DFT results

In5CuNi4 (P3m1) by PET-OMat-S (machine-learned potential) => volume of the unit cell 173.3 Å³, number of atoms in the cell 10, volume per atom 17.33 Å³
InBeLiBr4 (P21/m) by r2SCAN+rVV10 => unit cell volume (14 atoms) 372.4 Å³
Ti3H (R3m) by r2SCAN => conventional cell volume (hexagonal axes, Z = 18) 977.8 Å³, volume per atom 13.58 Å³
SrMnCuP2 (I-4m2) by PET-OMat-S (machine-learned potential) (remark: not the ground state) => unit cell volume 183.3 Å³, number of formula units Z 2
BeNaSb (P-6m2) by PET-OMAD-S (machine-learned potential) => unit-cell volume 69.07 Å³, number of formula units Z 1, volume per atom 23.02 Å³
CdCs2GeI6 (R3m) by r2SCAN => unit cell volume (hexagonal axes) 1288 Å³, number of atoms in the cell 30, volume per atom 42.94 Å³
Ag2Au2Ti3Zr5 (Imm2) by PBEsol => unit cell volume 458.2 Å³, number of atoms in the cell 24
AlGaZn4O7 (P63/mmc) by PBEsol => cell volume V (Z = 2) 284.6 Å³
TeAsI (P21/m) by LDA => cell volume (Z = 2) 187.5 Å³
RhHgTlI6 (P312) by HSE06 => unit-cell volume 365.1 Å³, number of formula units Z 1
ZrY4Si3 (P-31m) by r2SCAN => cell volume V 375.5 Å³, number of atoms in the cell 16, volume per atom 23.47 Å³
PdGd (Cmcm) by r2SCAN => volume of the conventional unit cell 182.9 Å³, number of formula units Z 4
CSiO4 (C2221) by PBE => volume of the unit cell 253.6 Å³, number of atoms in the cell 24, volume per atom 10.57 Å³
Cu3Au-type Pd3Mn by r2SCAN => volume of the conventional unit cell 59.39 Å³, number of formula units Z 1, volume per atom 14.85 Å³
Fe3PtNi2 (C2/m) by PBE => cell volume V (12 atoms) 147.5 Å³
NbBiBa2O6 (Pmm2) by MACE-MPA-0 (machine-learned potential) => cell volume V 182.3 Å³, number of formula units Z 1
Pb2SSe (C2/m) by r2SCAN => unit cell volume (16 atoms) 448.7 Å³, volume per atom 28.04 Å³
Mg4Se3Te (Cm) by MACE-MPA-0+D3(BJ) (machine-learned potential) => unit cell volume 442.6 Å³, number of formula units Z 2, volume per atom 27.66 Å³
CrSBr (Pmmn) by r2SCAN+rVV10 => cell volume 133.2 Å³, number of formula units Z 2
CoMoNb2 (P4/mmm) by PBEsol => cell volume V 60.52 Å³, number of atoms in the cell 4
La4B2O2N3 (Cm) by PBEsol => volume of the conventional unit cell (Z = 2) 316.2 Å³
ZrSrN2 (P4/nmm) by r2SCAN => cell volume V 136.2 Å³, number of atoms in the cell 8
Ni3CuCa4Si8 (C2/m) by HISS => cell volume 559.5 Å³, number of formula units Z 2, volume per atom 17.48 Å³
NiMnF6 (R-3) by r2SCAN+U => volume of the conventional unit cell (hexagonal axes) 275.3 Å³, number of atoms in the cell 24